Q: What does PBEsol+D3(BJ) give for zinc blende boron phosphide?
A: The unit cell volume (8 atoms) is 90.49 Å³.

Task: estimate the r2SCAN+U result for AgPdCrO<sub>4</sub> (Pnma).
Answer: cell volume 302.1 Å³ and number of formula units Z 4

Task: estimate the PET-OMat-S (machine-learned potential) result for PtCu3 (Pm-3m).
Answer: unit cell volume 51.35 Å³, number of formula units Z 1 and volume per atom 12.84 Å³

Task: estimate the DFT-LDA result for NbAgCu<sub>4</sub> (F-43m).
Answer: volume of the unit cell (24 atoms) 305.0 Å³